Simulation summary

With EAM (force field), we obtain for L1₂-ordered Pt3Ag a unit cell volume (Z = 1) of 60.25 Å³.

Calculations on cubic rubidium lead iodide with DFT-PBE yield a cell volume V of 260.5 Å³ and a number of atoms in the cell of 5.